Computed values

Ta$_3$NbO$_6$ (P$\bar{1}$, no. 2) was studied in r2SCAN, where its volume of the conventional unit cell equals 273.7 Å³ and its number of formula units Z equals 2.
UNi$_4$Pt (R3m, no. 160) was studied in MACE-MPA-0 (machine-learned potential), where its unit cell volume (hexagonal axes) equals 256.8 Å³ and its number of atoms in the cell equals 18.
La$_2$MnFeO$_6$ (P4/mmm, no. 123) was studied in CHGNet 0.3.0 (machine-learned potential), where its unit cell volume equals 122.8 Å³, its number of formula units Z equals 1 and its volume per atom equals 12.28 Å³.
Within PBEsol, TaNb10 (C2/m) is found to have a volume of the conventional unit cell of 385.5 Å³ and a number of formula units Z of 2.
Within PET-OMAD-S (machine-learned potential), Al$_4$P$_2$AsSb (I$\bar{4}$2m, no. 121) is found to have a unit cell volume of 367.6 Å³ and a number of atoms in the cell of 16.
SnSTe (F-43m) was studied in HSE06, where its unit cell volume (48 atoms) equals 1394 Å³.
Within PBEsol, MgHgZn$_3$S$_5$ (Imm2, no. 44) is found to have a cell volume (20 atoms) of 420.5 Å³.
MgMnRh$_2$ (Fm$\bar{3}$m, no. 225) was studied in r2SCAN, where its cell volume V equals 227.4 Å³ and its number of formula units Z equals 4.
Within HSE06, chalcopyrite MgSiP$_2$ is found to have a unit cell volume (16 atoms) of 332.8 Å³ and a volume per atom of 20.80 Å³.
Within r2SCAN, SnSi$_2$N$_4$ (Fd$\bar{3}$m, no. 227) is found to have a cell volume V (56 atoms) of 548.2 Å³.
Within PBEsol, Ag2BrCl (P4/mmm) is found to have a unit cell volume of 86.22 Å³ and a number of atoms in the cell of 4.
Within r2SCAN, Ba$_2$ZnO$_3$ (C2/c, no. 15) is found to have a unit cell volume of 835.9 Å³ and a number of formula units Z of 8.
Ti$_7$Se$_{12}$ (P$\bar{1}$, no. 2) was studied in r2SCAN, where its unit cell volume (Z = 2) equals 817.0 Å³ and its volume per atom equals 21.50 Å³.
NbSbS4 (Cmm2) was studied in r2SCAN+rVV10, where its cell volume equals 310.2 Å³, its number of formula units Z equals 2 and its volume per atom equals 25.85 Å³.
Within SevenNet-0 (machine-learned potential), Sr$_2$TiRuO$_6$ (I4/m, no. 87) is found to have a cell volume V (Z = 2) of 247.3 Å³.
Ga$_5$As$_4$P (Imm2, no. 44) was studied in HSEsol, where its unit-cell volume equals 435.8 Å³ and its number of formula units Z equals 2.
Pb$_2$ZrTaO$_6$ (P4/mmm, no. 123) was studied in WC, where its unit-cell volume (Z = 1) equals 138.1 Å³ and its volume per atom equals 13.81 Å³.
Within PBEsol, BaCa3Sn2Bi2 (Fmmm) is found to have a volume of the conventional unit cell of 974.9 Å³, a number of formula units Z of 4 and a volume per atom of 30.46 Å³.
Within PBEsol, ilmenite-type LiNbO3 (R-3) is found to have a cell volume V (hexagonal axes) of 330.6 Å³ and a number of atoms in the cell of 30.
B20 CoSi (P2$_1$3, no. 198) was studied in PBEsol, where its volume of the conventional unit cell (Z = 4) equals 84.31 Å³.
NaAu$_3$ (Fm$\bar{3}$m, no. 225) was studied in PET-OMat-S (machine-learned potential), where its volume of the unit cell equals 301.5 Å³ and its number of formula units Z equals 4.
Within SevenNet-l3i5 (machine-learned potential), MnAu$_2$Ag$_6$ (C2/m, no. 12) is found to have a unit cell volume (Z = 2) of 320.0 Å³ and a volume per atom of 17.78 Å³.
Within MACE-MPA-0 (machine-learned potential), IrCu (Cmmm, no. 65) is found to have a unit cell volume (4 atoms) of 54.64 Å³.
Within PBE, RuCuAl$_4$ (P4/nmm, no. 129) is found to have a unit cell volume of 199.0 Å³ and a number of atoms in the cell of 12.
Within PBEsol, LaIr3Pt2 (P6/mmm) is found to have a unit-cell volume of 106.4 Å³ and a number of formula units Z of 1.
Within r2SCAN, TiTaNbMo$_2$Tc$_2$ (Cmmm, no. 65) is found to have a unit-cell volume of 443.0 Å³ and a number of atoms in the cell of 28.
YAg2 (I4/mmm) was studied in PBE+D3, where its unit-cell volume equals 124.2 Å³, its number of formula units Z equals 2 and its volume per atom equals 20.70 Å³.
Within r2SCAN, Ti$_{12}$RhIn$_3$ (P4/mmm, no. 123) is found to have a unit cell volume (Z = 1) of 286.9 Å³.
SrLa2F8 (C2/m) was studied in r2SCAN, where its unit cell volume (22 atoms) equals 333.3 Å³.
BeHgGe$_2$P$_4$ (C2, no. 5) was studied in HSE06, where its conventional cell volume equals 315.7 Å³ and its number of formula units Z equals 2.
Within r2SCAN+rVV10, Zr$_2$CuSb$_3$ (P$\bar{4}$m2, no. 115) is found to have a volume of the unit cell (6 atoms) of 131.5 Å³.
LiAgGa$_2$Se$_4$ (I$\bar{4}$, no. 82) was studied in PBEsol, where its cell volume V equals 377.9 Å³ and its number of formula units Z equals 2.